DFT results

r²SCAN+rVV10 run on RbSc2Cl6 (space group C2/m) finished: calculated least direct gap = 0.80 eV
r²SCAN with HSE06 band edges run on Ca3WO6 (space group P21/c), Cl on O's site, site 4e at 0.26 0.73 0.43, in the growth that favours it most (remark: further charges may be stable) finished: formation energy with Fermi level at valence band top (charge +1) = -1.89 eV